Computed values

Calculations on Y$_{2}$ScInN$_{4}$ (space group #69) with r2SCAN yield a cell volume of 857.0 Å³ and a number of formula units Z of 8.
With SevenNet-l3i5 (machine-learned potential), we obtain for Rb2NaLuF6 (space group I4/m) a unit cell volume (20 atoms) of 351.7 Å³ and a volume per atom of 17.59 Å³.
With PBE, we obtain for ZnGeTe$_{2}$ (space group #166) a volume of the conventional unit cell (hexagonal axes, Z = 3) of 305.6 Å³.
With PBEsol, we obtain for Sn4SSeTe2 (space group R-3m) a volume of the conventional unit cell (hexagonal axes, 24 atoms) of 667.6 Å³.
Calculations on α-ZrSi (space group Pnma) with LDA yield a volume of the conventional unit cell of 135.5 Å³ and a number of formula units Z of 4.
Calculations on V$_{4}$Mo$_{3}$Ru (space group #123) with r2SCAN yield a cell volume (Z = 1) of 112.2 Å³.
With PBEsol, we obtain for B1 PbS a conventional cell volume (8 atoms) of 205.7 Å³.
Calculations on MgHfAgTl (space group F-43m) with PET-OMat-S (machine-learned potential) yield a unit cell volume (16 atoms) of 335.0 Å³.
Calculations on Zr$_{4}$C$_{3}$O (space group #65) with r²SCAN+rVV10 yield a unit cell volume (Z = 2) of 204.1 Å³ and a volume per atom of 12.75 Å³.
Calculations on BeTe (space group #216) with SevenNet-l3i5 (machine-learned potential) yield a unit cell volume (8 atoms) of 182.1 Å³ and a volume per atom of 22.76 Å³.
Calculations on LiGa3As2Te2 (space group P-4m2) with HISS yield a unit cell volume (8 atoms) of 204.7 Å³ and a volume per atom of 25.59 Å³.
Calculations on LiHS (space group #23) with r2SCAN yield a cell volume V (Z = 8) of 383.0 Å³ and a volume per atom of 15.96 Å³.
Calculations on TiGaAl (space group #141) with r2SCAN yield a unit cell volume (Z = 8) of 369.6 Å³.
With PET-OMat-S (machine-learned potential), we obtain for Zr3PbC (space group Cmcm) a cell volume V of 392.3 Å³ and a number of formula units Z of 4.
Calculations on C$_{24}$H$_{14}$N$_{2}$O$_{2}$Se$_{2}$ (space group #14) with LDA yield a cell volume V (88 atoms) of 846.7 Å³.
Calculations on TiNbSi$_{4}$ (space group #38) with LDA yield a cell volume (Z = 2) of 168.3 Å³.